We ran GGA-PBEsol on TaNb2C3 (space group #164) and found that its formation energy per atom is -0.65 eV per atom.

We ran r²SCAN on V3Mn3BeGe2 (space group #189) and found that its ρ is 6.50 g cm⁻³, its cohesive energy of the solid is 4.19 eV per atom and its D(E_F) is 0.52 per eV per atom.

When Hg2Zn2(SO4)3 (space group #1) is calculated with r²SCAN, the ρ is 4.70 g cm⁻³, the E_hull (compound itself excluded from the hull) is 40 meV per atom and the cohesive energy of the solid is 3.80 eV per atom.

When WPdP8 (space group #13) is calculated with r²SCAN, the atomic volume is 16.9 A^3/atom.